{"compound": "Mg4Rh", "space_group": "I4/m", "method": "r²SCAN", "conventional cell volume [Å³]": 189.4, "number of atoms in the cell": 10, "volume per atom [Å³]": 18.94}
{"compound": "Lu2AsTe", "space_group": "R-3m", "method": "r²SCAN", "volume of the conventional unit cell (hexagonal axes, 12 atoms) [Å³]": 302.9}
{"compound": "Al2 In1 Po4 Tl1", "space_group": "I422, No. 97", "method": "GGA-PBEsol", "volume of the unit cell [Å³]": 498.1, "number of atoms in the cell": 16}
{"compound": "Co2PF", "space_group": "R-3m", "method": "GGA-PBEsol", "cell volume V (hexagonal axes) [Å³]": 120.7, "number of atoms in the cell": 12, "volume per atom [Å³]": 10.06}
{"compound": "silver tantalate", "space_group": "R3c, No. 161", "method": "r²SCAN+D3", "unit cell volume (hexagonal axes) [Å³]": 360.3, "number of formula units Z": 6, "volume per atom [Å³]": 12.01}
{"compound": "CdHg2ZnTe2S2", "space_group": "Amm2", "method": "HSE", "unit cell volume [Å³]": 460.8, "number of formula units Z": 2}
{"compound": "Al3 Rh1 Sr2", "space_group": "P6₃/mmc, No. 194", "method": "r²SCAN", "cell volume [Å³]": 264.5, "number of atoms in the cell": 12}
{"compound": "Ce2 N2 Se1", "space_group": "P3̄m1, No. 164", "method": "HSE", "unit cell volume (5 atoms) [Å³]": 91.10, "volume per atom [Å³]": 18.22}
{"compound": "B1 Ca1 Cu2 Zn2", "space_group": "P4/mmm, No. 123", "method": "HSE", "unit-cell volume [Å³]": 92.59, "number of atoms in the cell": 6}
{"compound": "La4 Pt1 Ru1", "space_group": "C2/c, No. 15", "method": "r²SCAN", "unit cell volume (24 atoms) [Å³]": 735.8}
{"compound": "Ge3 N8 Si1 Zn4", "space_group": "P1, No. 1", "method": "LDA", "unit-cell volume (16 atoms) [Å³]": 172.6}
{"compound": "Co2 Na8 O9 Tl6", "space_group": "P3̄, No. 147", "method": "PBE+U", "cell volume [Å³]": 473.2, "number of formula units Z": 1}
{"compound": "Pd1 Sn2", "space_group": "I4/mmm, No. 139", "method": "optB88-vdW", "unit-cell volume (6 atoms) [Å³]": 139.3, "volume per atom [Å³]": 23.21}
{"compound": "Hf2 Pd3 Zn1", "space_group": "P4mm, No. 99", "method": "r²SCAN", "unit cell volume (Z = 1) [Å³]": 100.6}
{"compound": "C1 Cr1 Ta1", "space_group": "P4/nmm, No. 129", "method": "r²SCAN", "volume of the conventional unit cell [Å³]": 144.1, "number of atoms in the cell": 12}
{"compound": "Li3 Mg1 Rh4 Zn4", "space_group": "Cm, No. 8", "method": "PET-MAD-S 1.6 (machine-learned potential)", "unit cell volume [Å³]": 322.4, "number of atoms in the cell": 24}